Calculated properties

Compound  Symmetry  Case  Theory  Remark  Result
HfRhIrPt  No. 47  -  r2SCAN  -  interband ε2 (3 eV) 30; interband ε2 (5 eV) 13
Ti10GeSb6  P-31m  -  r2SCAN  -  states at the Fermi level per eV per atom of its element (Ti 3d) 1.05; states at the Fermi level per eV per atom of its element (Ge 4s) 0.010; states at the Fermi level per eV per atom of its element (Ge 4p) 0.046; states at the Fermi level per eV per atom of its element (Sb 5s) 0.006; states at the Fermi level per eV per atom of its element (Sb 5p) 0.074
half-Heusler ScPdSb  -  -  r2SCAN  signs depend on the cell's orientation  electrons' part of the Pockels coefficient (r41) 3.29 pm/V
C19H17ClO  P21  -  r2SCAN+rVV10  -  electrons per atom (filled shells, C 2p) 2.8; band centre from the valence band top (filled shells, C 2p) -4.87 eV; electrons per atom (filled shells, H 1s) 0.7; band centre from the valence band top (filled shells, H 1s) -5.78 eV; electrons per atom (filled shells, O 2p) 4.2; band centre from the valence band top (filled shells, O 2p) -4.73 eV
Sc$_{2}$AlSi$_{2}$  No. 127  neutral Si-site vacancy (VSi), 30-atom host supercell, chemical potentials taken from the elemental phases  r2SCAN+rVV10  -  defect formation energy 2.08 eV
CuAuCdGeS$_{3}$Te  No. 1  at p = 1 GPa  PBEsol  -  calculated smallest direct gap 0.436 eV
KPaAs$_{2}$  No. 166  at T = 600 K  r2SCAN+rVV10  -  median free path (heat carriers) 20 nm; median speed (heat carriers) 1.9 km/s; median lifetime (heat carriers) 9.7 ps
Li$_{2}$BaSiS$_{4}$  No. 121  -  PBEsol  -  shear modulus 23 GPa; Young's modulus 59 GPa
GeSiO4  P3121  interstitial H  HSE06  -  transition level above valence band (+1/-1) 4.71 eV; transition level below conduction band (+1/-1) 1.79 eV
Sr$_{3}$Fe$_{2}$B$_{4}$C$_{4}$AsP  No. 41  -  r2SCAN  -  net moment 0.00 μB per atom
Nb$_{2}$VO$_{3}$  No. 123  double counting: following, bands: r2scan, kelvin: 600  r2SCAN+DMFT at 600 K, paramagnetic  -  paramagnet's gap by DMFT 0.0 eV; lasting local moment by DMFT 1.49 μB; instantaneous local moment by DMFT 2.12 μB
Ru$_{2}$MnGe  No. 123  -  r2SCAN  -  colour CIELAB (L*) 76; colour CIELAB (a*) 1; colour CIELAB (b*) 0.00; colour CIELAB (C*) 1
W$_{5}$Si$_{3}$(101) (I4/mcm) on top of MgSiN$_{2}$(010) (Pna2$_{1}$)  -  -  r2SCAN+rVV10  -  shortest distance across 1.92 Å; interface dipole 1.51 eV
PtRh2Ga  Cmmm  -  PET-MAD-S 1.6 (machine-learned potential)  -  lowest optical phonon at the zone centre (negative if imaginary) -26.51 cm⁻¹
MgNiTiO(PO$_{4}$)$_{2}$  No. 62  -  r2SCAN+U  -  hole mass (along b) 2.2 m_e; hole mass (along a) 19 m_e; hole mass (along c) 28 m_e
Ti$_{2}$TaCu  No. 123  -  r2SCAN  -  wavelength (dip in reflectance) 480 nm; reflectance (dip in reflectance) 49 %
LiTlZnTe2  C2/m  -  r2SCAN+rVV10  -  field gradient Vzz (Zn) 1.66 ×10²¹ V/m²; field gradient's asymmetry (Zn) 0.57; quadrupole coupling size (Zn) 4.89 MHz; highest NQR line (Zn) 1.39 MHz
TaMo2N  Cmmm  -  SevenNet-l3i5 (machine-learned potential)  -  energy of formation -0.38 eV per atom
V$_{2}$InC  No. 194  -  r2SCAN  -  shear modulus 113 GPa; Young's modulus 276 GPa; Poisson ratio 0.22; density 7.17 g/cm³; hydrostatic bulk modulus 166 GPa; universal anisotropy index 0.02
BaGa$_{2}$Se$_{4}$  No. 66  -  r2SCAN and r2SCAN+rVV10  -  highest polar longitudinal frequency 279 cm-1
Ni$_{4}$PtCu  No. 65  -  r2SCAN + SOC  -  magnetic anisotropy constant 0.52 MJ/m³; magnetic anisotropy energy 0.056 meV per magnetic atom; magnetic anisotropy field 2.5 T; magnetic hardness parameter 1.54; bound on the energy product 55 kJ/m³; spin magnetisation 0.52 T
ScNiGa$_{2}$/ZnO(10$\bar{1}$0) Schottky contact  -  -  r2SCAN with HSE06 band edges  this method failed its lab check  electron barrier -0.59 eV; hole barrier 3.08 eV
K2LaReO6  Fm-3m  -  r2SCAN  -  electron density of states mass 2.4 m_e; effective density of conduction states at 300 K 9.1e+19 per cm³; distance to the next conduction band 0.58 eV; hole mass 2.8 m_e; hole density of states mass 11 m_e; effective density of valence states at 300 K 8.9e+20 per cm³
RbTiO(PO$_{4}$) (RTP)  No. 33  Cl substituting for O (ClO), 4a (0.22, 0.55, 0.68)  r2SCAN with HSE06 band edges  -  zero phonon line (hole capture at charge 0) 3.87 eV; relaxation energy (hole capture at charge 0) 0.88 eV; mean phonon energy (hole capture at charge 0) 92 meV; lower bound on the Huang Rhys factor (hole capture at charge 0) 9.5; classical barrier to nonradiative capture (hole capture at charge 0) 2.54 eV; emission peak if radiative (hole capture at charge 0) 2.99 eV